First-principles data

1. orthorhombic lithium carbonate (Cmc2$_1$): DFT-r2SCAN unit cell volume 225.1 Å³, number of formula units Z 4
2. hexagonal LiCsTe (P$\bar{6}$m2): DFT-HSE06 unit-cell volume (Z = 1) 112.8 Å³
3. monoclinic Ge$_2$BiSb$_3$Te$_8$ (Pm): rev-vdW-DF2 unit cell volume (14 atoms) 441.4 Å³, volume per atom 31.53 Å³
4. W (Im-3m): DFT-PBEsol conventional cell volume 31.42 Å³, number of atoms in the cell 2
5. rhombohedral Al$_7$P$_5$Sb$_2$ (R3m): DFT-PBEsol unit cell volume (hexagonal axes) 953.8 Å³, number of formula units Z 3, volume per atom 22.71 Å³
6. monoclinic KO$_3$I (P2$_1$/m): vdW-DF2 cell volume 206.9 Å³, number of formula units Z 2
7. trigonal Ga$_4$NPAs$_2$ (P3m1): GFN1-xTB (tight binding) conventional cell volume (Z = 1) 167.0 Å³, volume per atom 20.87 Å³
8. tetragonal AgRu$_3$Y$_4$ (P4/mmm): DFT-r2SCAN unit cell volume 163.4 Å³, number of atoms in the cell 8
9. L12 CrPd3 (Pm-3m): OFR2 unit-cell volume 57.46 Å³, number of atoms in the cell 4
10. tetragonal CdMgO$_2$ (I$\bar{4}$2d): DFT-PBEsol unit-cell volume 222.0 Å³, number of atoms in the cell 16
11. cubic CLYB (Fm$\bar{3}$m): DFT-r2SCAN volume of the unit cell 1357 Å³, number of atoms in the cell 40
12. tetragonal W$_2$Si (I4/mcm): DFT (LDA) volume of the conventional unit cell (Z = 4) 168.6 Å³, volume per atom 14.05 Å³